Calculated properties

Calculations on orthorhombic Ta₅Al₃ (Fmmm) with rev-vdW-DF2 yield a density of states within about 0.4 eV of the Fermi energy of 0.526 states/eV per atom. Calculations on P on O's site in amorphous GeO2 with HSE (remark: this method missed its lab check; a learned potential made the glass; only 2 of 6 sites gave a value) yield a standard deviation over sites of the vertical charge transition level above the VBM, charge +1 to 0 of 0.13 eV. Calculations on rhombohedral KBa₃TaO₆ (R3̄c) with HSE yield a computed smallest direct gap of 5.04 eV, a computed band gap including spin-orbit coupling of 5.00 eV and a computed SOC-corrected minimum direct gap of 5.04 eV. Calculations on rhombohedral La₂PdAuO₆ (R3̄) with r²SCAN yield a ΔH_f of -2.02 eV/atom. Calculations on MnB4 (P21/c) with r2SCAN0 yield a ΔH_f of 0.10 eV/atom. With r²SCAN, we obtain for cubic PtS₂ (Fd3̄m) (for T = 300 K) a 50% quantile of the κ_L-weighted phonon frequency distribution of 50 cm^-1 and a 90% quantile of the κ_L-weighted phonon frequency distribution of 112 cm^-1. With r2SCAN+rVV10, we obtain for orthorhombic HfGeS₃ (Pnma) a vibrational free energy at 50 K of 37 meV/atom, a vibrational free energy at 100 K of 33 meV/atom, a vibrational free energy at 200 K of 15 meV/atom, a vibrational free energy at 298 K of -13 meV/atom, a vibrational free energy at 600 K of -141 meV/atom and a vibrational free energy at 1000 K of -369 meV/atom. Calculations on orthorhombic RbDyMgSe₃ (Cmcm) with HSE (remark: 4f levels left out) yield a computed smallest direct gap of 3.38 eV. With r²SCAN, we obtain for rhombohedral Ir₂Si₃ (011̄2) (R3̄c) a surface energy of 1.31 J/m². Calculations on triclinic Mg₂SiGePSb₃ (P1) with PET-OMAD-S (machine-learned potential) yield a G_VRH of 19.51 GPa, a Hill Young's modulus E_H of 51.59 GPa, a maximum phonon frequency at Γ (simulation cell) of 427.4 cm^-1, an energy relative to the composition-weighted average of Mg₂Si₂PSb₃ and Mg₂Ge₂PSb₃ in their C2 forms of -0.142 meV/atom, a Hill-averaged Poisson ratio of 0.322 and a polycrystalline P-wave velocity of 4.272 km/s. With r²SCAN, we obtain for LaZn4 (Cmcm) a density of states within about 0.2 eV of the Fermi energy of 0.534 states/eV per atom. With r2SCAN+rVV10, we obtain for monoclinic NiPS₃ (C2/m) (for T = 300 K) a median heat-carrier MFP of 59 nm, a v_median of heat-carrying phonons of 3.6 km/s and a thermal-conductivity-weighted median phonon lifetime of 16 ps.